Calculated properties

Ti2TaSn [Cmcm] by PBEsol+DMFT => electronic heat capacity coefficient γ 10.056 mJ/(mol K²)
Y3Mg3Zn8 [Immm] by r²SCAN => energy above hull 16 meV/atom, cohesive energy 2.42 eV/atom, states at Fermi level 0.49 per eV per atom, unenhanced Sommerfeld coefficient 16.2 mJ/(mol K²), density 5.35 g/cm³
C14H16N14Zn [C2/m] by r2SCAN+rVV10 => vibrational entropy (50 K) 58 J/(mol K), vibrational entropy (100 K) 166 J/(mol K), vibrational entropy (200 K) 342 J/(mol K), vibrational entropy (298 K) 490 J/(mol K), vibrational entropy (600 K) 886 J/(mol K), vibrational entropy (1000 K) 1296 J/(mol K)
MoIr [Cmmm] by PBEsol+DMFT => electronic heat capacity coefficient γ 4.100 mJ/(mol K²)
W2Rh5Pt5 [C2/m] by r²SCAN => energy above hull 12 meV/atom, cohesive energy 6.21 eV/atom, states at Fermi level 0.79 per eV per atom, unenhanced Sommerfeld coefficient 22.2 mJ/(mol K²), density 17.59 g/cm³, formation energy with spin-orbit coupling -0.234 eV/atom
CrBO3 [Pnma] by r2SCAN+U, quasi-harmonic to first order, at constant pressure, with the electrons' part, if any => heat capacity at constant pressure at 300 K by r2SCAN+U 75.0 J/(mol K)
Pb2NiO3F [P4/nmm] by PBEsol+DMFT => electronic heat capacity coefficient γ 12.677 mJ/(mol K²)
amorphous As48Se52 by r2SCAN+rVV10 (remark: a learned potential made the glass) => vibrational entropy at 300 K 4.98 k_B per atom, zero-point energy 26.4 meV/atom
KCr2Te4 [P2/m] by r2SCAN+rVV10 => energy above hull 13 meV/atom, cohesive energy 3.26 eV/atom, states at Fermi level 0.22 per eV per atom, unenhanced Sommerfeld coefficient 3.71 mJ/(mol K²), density 4.95 g/cm³, formation energy with spin-orbit coupling -0.622 eV/atom
Zr4AuIn3 [P4/mmm] by r²SCAN => energy above hull 9 meV/atom, cohesive energy 4.64 eV/atom, states at Fermi level 0.57 per eV per atom, unenhanced Sommerfeld coefficient 10.64 mJ/(mol K²), density 8.83 g/cm³, formation energy with spin-orbit coupling -0.480 eV/atom
Sn2VS3Te3 [P3m1] by PBEsol+DMFT => electronic heat capacity coefficient γ 50.139 mJ/(mol K²)
Sn7Ir3O20 [Cmmm] by harmonic phonons (r2SCAN, with PBEsol+U's Born charges) => ratio of the lowest phonon gap's upper edge to its lower (1 if there is no gap) by r2SCAN 1.17, zero-point energy by r2SCAN 71.9 meV per atom, vibrational entropy at 298 K by r2SCAN 531 J/(mol K), harmonic heat capacity at 298 K by r2SCAN 552 J/(mol K)